According to r²SCAN, monoclinic ordered Zr<sub>0.25</sub>Ti<sub>0.75</sub>Si in Cm (uniaxially strained by +1% along [100]) has a longest Zr bond length in the first coordination shell of 2.883 Å and a strain averaged over the two transverse directions of -0.255 %.